{"compound": "Al5Co2", "space_group": "P63/mmc", "method": "MS2", "volume of the unit cell [Å³]": 377.7, "number of formula units Z": 4, "volume per atom [Å³]": 13.49}
{"compound": "In4PdZr3", "space_group": "P4/mmm", "method": "r²SCAN", "unit cell volume (Z = 1) [Å³]": 166.6, "volume per atom [Å³]": 20.82}
{"compound": "Mo5Ta", "space_group": "P-3m1", "method": "r²SCAN", "cell volume V [Å³]": 95.83, "number of formula units Z": 1}
{"compound": "NaLi2Ba3SbBi2", "space_group": "Cm", "method": "SevenNet-l3i5 (machine-learned potential)", "cell volume (36 atoms) [Å³]": 1254}
{"compound": "AlRh2Ti", "space_group": "P4/mmm", "method": "GGA-PBE", "cell volume V (Z = 1) [Å³]": 57.22}
{"compound": "Co3MnBa6O12", "space_group": "C2", "method": "PBE+U", "unit cell volume (Z = 2) [Å³]": 648.6}
{"compound": "Tm2BaSe4", "space_group": "Pnma", "method": "r²SCAN+rVV10", "unit cell volume [Å³]": 776.2, "number of atoms in the cell": 28}
{"compound": "Hf3BaO6", "space_group": "P4/mmm", "method": "GGA-PBE", "cell volume V [Å³]": 140.5, "number of formula units Z": 1}
{"compound": "Cd2MnSe3", "space_group": "Cc", "method": "r²SCAN+rVV10", "unit cell volume [Å³]": 650.2, "number of atoms in the cell": 24}
{"compound": "BeIn2Po4", "space_group": "I-4", "method": "r²SCAN+rVV10", "unit-cell volume (14 atoms) [Å³]": 479.6, "volume per atom [Å³]": 34.26}
{"compound": "ZnCaBa2", "space_group": "Cmm2", "method": "PET-OMAD-S (machine-learned potential)", "unit cell volume (Z = 2) [Å³]": 315.8, "volume per atom [Å³]": 39.48}
{"compound": "B7AlN8", "space_group": "P3m1", "method": "r²SCAN", "unit-cell volume [Å³]": 102.9, "number of formula units Z": 1}